First-principles data

compound, symmetry, functional, remark, result
RhPTe, P213, PET-OMAD-S (machine-learned potential), -, cell volume V (Z = 4) 218.1 Å³
Br2 I2 Ir1, "C2/m, monoclinic", r²SCAN+rVV10, -, cell volume V 1379 Å³; number of atoms in the cell 40
Zr2Ti3VO2, Imm2, PET-MAD-S 1.6 (machine-learned potential), -, cell volume V (Z = 2) 230.9 Å³; volume per atom 14.43 Å³
In1 Li1 Se4 Zn2, "I-42m, tetragonal", PET-OMAD-S (machine-learned potential), -, cell volume V (16 atoms) 382.0 Å³; volume per atom 23.87 Å³
Cu3 S1, "Cmcm, orthorhombic", DFT (PBEsol), -, cell volume V 203.5 Å³; number of formula units Z 4
Cd1 Cu4 S8 Sn2 Zn1, "C2, monoclinic", DFT (PBEsol), -, cell volume V 643.0 Å³; number of formula units Z 2; volume per atom 20.09 Å³
MoO(OH), Pmn21, r2SCAN meta-GGA, -, cell volume V (Z = 2) 71.44 Å³; volume per atom 8.930 Å³
Cs2 Ge1 Pb1, "I41/a, tetragonal", r2SCAN meta-GGA, -, cell volume V (64 atoms) 2797 Å³
C2 Hf4 In1 Li1, "P-6m2, hexagonal", SevenNet-0 (machine-learned potential), -, cell volume V (8 atoms) 146.5 Å³
Cl6 Sr1 Th1, "R-3, rhombohedral", PET-MAD-S 1.6 (machine-learned potential), -, "cell volume V (hexagonal axes, Z = 3) 789.2 Å³"
F3 Sb1, "Ama2, orthorhombic", optB88-vdW, -, cell volume V (Z = 4) 255.7 Å³; volume per atom 15.98 Å³
cubic perovskite CsTaO3, -, vdW-DF3-opt1, -, cell volume V (Z = 1) 69.06 Å³; volume per atom 13.81 Å³
As1 Br1 Hg3 Se4, "P63mc, hexagonal", r²SCAN+rVV10, -, cell volume V (18 atoms) 493.6 Å³
CsCu3SSe, Cm, PET-OMAD-S (machine-learned potential), -, cell volume V 327.1 Å³; number of formula units Z 2
Ag1 Al2 Li1 Se4, "I-4, tetragonal", DFT (PBEsol), -, cell volume V (Z = 2) 374.9 Å³
Co1 Hf5 Ir4, "P4/mmm, tetragonal", HSE06 hybrid DFT, not the ground state, cell volume V 173.0 Å³; number of atoms in the cell 10; volume per atom 17.30 Å³
Ca1 H6 Ru1 Sr1, "F-43m, cubic", r2SCAN meta-GGA, -, cell volume V 405.4 Å³; number of atoms in the cell 36; volume per atom 11.26 Å³
Cd2 Pb2 S3 Te1, "Pm, monoclinic", r²SCAN+rVV10, -, cell volume V 236.2 Å³; number of formula units Z 1
Au2 Cd2 La1, "I4/mmm, tetragonal", r2SCAN meta-GGA, -, cell volume V 234.7 Å³; number of atoms in the cell 10
Ga2 Sc1, "P6/mmm, hexagonal", MS0, -, cell volume V 52.63 Å³; number of formula units Z 1; volume per atom 17.54 Å³
O2 Ti1, "Pnma, orthorhombic", MACE-MPA-0 (machine-learned potential), doubtful, cell volume V (12 atoms) 207.3 Å³
Cl6 Sn1 Zn1, "P-3, trigonal", DFT (PBEsol), -, cell volume V 589.3 Å³; number of atoms in the cell 24
Al7 Mg3 Pt4, "C2/m, monoclinic", r2SCAN meta-GGA, -, cell volume V 474.6 Å³; number of atoms in the cell 28; volume per atom 16.95 Å³
Al5 Ru3, "C2/m, monoclinic", DFT (PBEsol), -, cell volume V 219.9 Å³; number of atoms in the cell 16; volume per atom 13.74 Å³
In2 S1 Se1, "Pmn21, orthorhombic", DFT (PBEsol), -, cell volume V 195.6 Å³; number of formula units Z 2
BiTaC2, R3m, PBE+D3(BJ), -, "cell volume V (hexagonal axes, Z = 3) 222.2 Å³"
Hg2 In2 Sr1, "I4/mmm, tetragonal", DFT (PBEsol), -, cell volume V (10 atoms) 264.7 Å³
YSc4S4, C2/m, r2SCAN meta-GGA, -, cell volume V 355.5 Å³; number of formula units Z 2
IrNi2Cu, Pmmm, PET-OMat-S (machine-learned potential), -, cell volume V (4 atoms) 48.35 Å³
Rb4Li3CuSe2S2, P-4m2, rev-vdW-DF2, -, cell volume V (24 atoms) 580.3 Å³
La1 Pt4 Rh1, "Cmmm, orthorhombic", r2SCAN meta-GGA, -, cell volume V 220.6 Å³; number of formula units Z 2
Ge1 Ti2, "I4/mcm, tetragonal", r2SCAN meta-GGA, -, cell volume V 193.7 Å³; number of atoms in the cell 12; volume per atom 16.14 Å³